[PBEsol+DMFT] hexagonal strontium palladium phosphide (SrPdP) (space group No. 187): γ = 2.832 mJ/(mol K²)
[PBEsol+DMFT] V3Cr3Au2 (space group R32), 1 + 1 superlattice: γ = 48.216 mJ/(mol K²)
[PBEsol+DMFT] Pd-Ni compound Pd3Ni, (0001) thin film, t ≈ 9 Å, outermost Pd atoms replaced with Zn: γ = 8.544 mJ/(mol K²)
[PBEsol+DMFT] tetragonal Pd-Ni-Au compound Pd3NiAu2 (space group No. 123): γ = 26.904 mJ/(mol K²)
[PBEsol+DMFT] Hf3ZrRh2 (space group P4/mmm): γ = 10.842 mJ/(mol K²)
[PBEsol+DMFT] tetragonal Nb-Zn compound NbZn (space group No. 129): γ = 5.170 mJ/(mol K²)
[PBEsol+DMFT] monoclinic VHfS2Se2 (space group No. 12), isolated sheet, 1L: γ = 25.074 mJ/(mol K²)
[PBEsol+DMFT] tetragonal Al-Ni-Cu compound AlNiCu (space group No. 99): γ = 5.247 mJ/(mol K²)
[PBEsol+DMFT] rhombohedral vanadium tantalum niobium carbide (V2Ta3Nb2C7) (space group No. 160): γ = 14.76 mJ/(mol K²)
[PBEsol+DMFT] tetragonal V-Hg compound V8Hg (space group No. 139): γ = 32.238 mJ/(mol K²)
[PBEsol+DMFT] monoclinic Hf-Fe-Co compound Hf2FeCo6 (space group No. 12), (010) biaxial strain, ε = +2%: γ = 109.71 mJ/(mol K²)
[PBEsol+DMFT] MgVN2 (space group R-3m), (10-10) surface, 6.7 Å film: γ = 11.596 mJ/(mol K²)
[PBEsol+DMFT] tetragonal strontium cobalt antimonide (Sr2Co3Sb4) (space group No. 115): γ = 51.228 mJ/(mol K²)
[PBEsol+DMFT] monoclinic iron nickel boride (FeNi5B4) (space group No. 12): γ = 37.95 mJ/(mol K²)
[PBEsol+DMFT] cubic Nb6SeS (space group No. 200): γ = 10.264 mJ/(mol K²)
[PBEsol+DMFT] tetragonal W-Co compound WCo3 (space group No. 139): γ = 24.656 mJ/(mol K²)